Simulation summary

## β-Li3PO4, S substituting for O, 4b position, fractional coordinates 0.21, 0.69, 0.4
HSE06 hybrid DFT results
transition level ε(+1/0) measured from the VBM: 1.24 eV
transition level ε(+1/0) measured down from the CBM: 6.77 eV
transition level ε(0/-2) measured from the VBM: 7.67 eV
transition level ε(0/-2) measured down from the CBM: 0.34 eV

## beta-Ga2O3 (space group C2/m, #12), complex formed by C substituting for O and F substituting for O
PBE0 results
remark: C_O–F_O(+5) may not be converged; the host may rearrange around C_O–F_O(+3)
transition level ε(+5/+3) measured from the VBM: 2.26 eV

## potassium dysprosium sulfide KDyS2 (space group R-3m, #166), S vacancy defect
DD-RSH-CAM results
remark: further charges may be stable; 4f levels left out
transition level ε(+2/+1) measured from the VBM: 2.51 eV
transition level ε(+2/+1) measured down from the CBM: 1.46 eV
transition level ε(+1/0) measured from the VBM: 3.36 eV
transition level ε(+1/0) measured down from the CBM: 0.61 eV

## alpha-quartz SiO2 (space group P3221, #154), complex formed by Mg substituting for Si and F at an interstitial site
PBE0 results
remark: Mg_Si–F_i(0) can rearrange into a lower defect; Mg_Si–F_i(-1) can rearrange into a lower defect; Mg_Si–F_i can rearrange into a lower defect
transition level ε(0/-1) measured from the VBM: 2.32 eV

## BeGeN2 (space group Pna21, #33), Be on the Ge site
HSE06 hybrid DFT results
remark: further charges may be stable
transition level ε(-1/-2) measured from the VBM: 1.35 eV
transition level ε(-1/-2) measured down from the CBM: 3.67 eV

## indium tin oxide In4Sn3O12 (space group P1, #1), Mg substituting for In, 1a position with (x, y, z) = (0.53, 0.29, 0.18)
DD-RSH-CAM results
transition level ε(0/-1) measured from the VBM: 2.04 eV
transition level ε(0/-1) measured down from the CBM: 1.72 eV

## silver mercury iodide Ag2HgI4 (space group P-42m, #111), I vacancy defect
r2SCAN+rVV10 with HSE06 band edges results
transition level ε(+1/-1) measured from the VBM: 0.96 eV
transition level ε(+1/-1) measured down from the CBM: 1.07 eV

## In6WO12 (space group R-3), Cl on O's site, site 18f at 0.02 0.18 0.88
r2SCAN with HSE06 band edges results
remark: further charges may be stable
transition level ε(+1/0) measured from the VBM: 3.51 eV

## LaAgOTe (space group P4/nmm), F on Te's site
r2SCAN with HSE06 band edges results
remark: further charges may be stable
transition level ε(+1/0) measured from the VBM: 0.83 eV
transition level ε(+1/0) measured down from the CBM: 1.57 eV
transition level ε(0/-1) measured from the VBM: 0.85 eV
transition level ε(0/-1) measured down from the CBM: 1.55 eV
transition level ε(-1/-3) measured from the VBM: 1.98 eV
transition level ε(-1/-3) measured down from the CBM: 0.41 eV

## gallium aluminum arsenide GaAl2As3 (space group Cc, #9), interstitial As
HSE06 hybrid DFT results
remark: further charges may be stable
transition level ε(+3/+1) measured from the VBM: 0.09 eV
transition level ε(+3/+1) measured down from the CBM: 1.99 eV
transition level ε(+1/0) measured from the VBM: 0.83 eV
transition level ε(+1/0) measured down from the CBM: 1.25 eV
transition level ε(0/-1) measured from the VBM: 1.04 eV
transition level ε(0/-1) measured down from the CBM: 1.04 eV

## monoclinic Li3BN2, C substituting for N, on the 4e position, fractional coordinates 0.07, 0.56, 0.78
r2SCAN with HSE06 band edges results
transition level ε(0/-1) measured from the VBM: 1.80 eV
transition level ε(0/-1) measured down from the CBM: 2.90 eV

## Ca3Cu2Zn2As4 (space group P-3m1), O on As's site, site 2d at 1/3 2/3 0.39
HSE06 hybrid DFT results
transition level ε(0/-1) measured from the VBM: 0.00 eV
transition level ε(0/-1) measured down from the CBM: 0.67 eV

## RhPSe (space group P213, #198), Rh vacancy defect
r2SCAN with HSE06 band edges results
remark: further charges may be stable
transition level ε(+3/+2) measured from the VBM: 0.27 eV
transition level ε(+3/+2) measured down from the CBM: 1.58 eV
transition level ε(+2/+1) measured from the VBM: 0.42 eV
transition level ε(+2/+1) measured down from the CBM: 1.43 eV
transition level ε(+1/0) measured from the VBM: 0.57 eV
transition level ε(+1/0) measured down from the CBM: 1.27 eV

## gallium aluminum oxide GaAlO3 (space group R32, #155), Si substituting for Al
DD-RSH-CAM results
remark: further charges may be stable
transition level ε(+1/-1) measured from the VBM: 7.43 eV
transition level ε(+1/-1) measured down from the CBM: 0.25 eV

## Dy2OS2 (space group Pnma), interstitial S
r2SCAN with HSE06 band edges results
remark: 4f levels left out
transition level ε(+2/0) measured from the VBM: 0.39 eV
transition level ε(+2/0) measured down from the CBM: 2.74 eV
transition level ε(0/-2) measured from the VBM: 2.36 eV
transition level ε(0/-2) measured down from the CBM: 0.77 eV

## cadmium beryllium selenide CdBeSe2 (space group Pna21, #33), Li substituting for Be
r2SCAN with HSE06 band edges results
remark: further charges may be stable
transition level ε(0/-1) measured from the VBM: 0.48 eV
transition level ε(0/-1) measured down from the CBM: 2.33 eV

## barium zinc oxide BaZnO2 (space group P3121, #152), O vacancy defect
HSE06 hybrid DFT results
remark: further charges may be stable
transition level ε(+2/+1) measured from the VBM: 2.06 eV
transition level ε(+2/+1) measured down from the CBM: 1.88 eV
transition level ε(+1/0) measured from the VBM: 2.33 eV
transition level ε(+1/0) measured down from the CBM: 1.61 eV

## Ga3Al2P3S3 (space group Pmm2, #25), Al vacancy defect
DD-RSH-CAM results
remark: further charges may be stable
transition level ε(+3/+1) measured from the VBM: 0.39 eV
transition level ε(+3/+1) measured down from the CBM: 2.57 eV
transition level ε(+1/-1) measured from the VBM: 1.08 eV
transition level ε(+1/-1) measured down from the CBM: 1.88 eV
transition level ε(-1/-2) measured from the VBM: 2.11 eV
transition level ε(-1/-2) measured down from the CBM: 0.85 eV

## monoclinic HfO2 (space group P21/c), Cu on Hf's site
DD-RSH-CAM results
remark: further charges may be stable
transition level ε(+1/-2) measured from the VBM: 1.83 eV
transition level ε(+1/-2) measured down from the CBM: 5.04 eV
transition level ε(-2/-3) measured from the VBM: 5.74 eV
transition level ε(-2/-3) measured down from the CBM: 1.13 eV

## BaZn(CO3)F2 (space group P63/m, #176), Al substituting for Zn
HSE06 hybrid DFT results
transition level ε(+1/0) measured from the VBM: 6.25 eV
transition level ε(+1/0) measured down from the CBM: 0.89 eV
transition level ε(0/-1) measured from the VBM: 6.25 eV
transition level ε(0/-1) measured down from the CBM: 0.89 eV

## CdAlSbTe (space group R3m, #160), Sb vacancy defect
HSE06 hybrid DFT results
remark: further charges may be stable
transition level ε(+3/+1) measured from the VBM: 0.31 eV
transition level ε(+3/+1) measured down from the CBM: 1.47 eV
transition level ε(+1/0) measured from the VBM: 0.69 eV
transition level ε(+1/0) measured down from the CBM: 1.09 eV
transition level ε(0/-1) measured from the VBM: 0.69 eV
transition level ε(0/-1) measured down from the CBM: 1.09 eV

## Si2(CN2)N2 (space group Aea2), Al on C's site
DD-RSH-CAM results
transition level ε(+1/0) measured from the VBM: 2.42 eV
transition level ε(+1/0) measured down from the CBM: 5.05 eV
transition level ε(0/-1) measured from the VBM: 3.14 eV
transition level ε(0/-1) measured down from the CBM: 4.32 eV

## K3P6N11 (space group P4132, #213), Cu at an interstitial site
DD-RSH-CAM results
transition level ε(+1/-1) measured from the VBM: 5.41 eV

## scandium niobium oxide ScNbO4 (space group Pnc2, #30), Nb on the Sc site
HSE06 hybrid DFT results
remark: further charges may be stable
transition level ε(+2/+1) measured from the VBM: 3.67 eV
transition level ε(+2/+1) measured down from the CBM: 1.25 eV
transition level ε(+1/-1) measured from the VBM: 4.32 eV
transition level ε(+1/-1) measured down from the CBM: 0.60 eV
transition level ε(-1/-2) measured from the VBM: 4.60 eV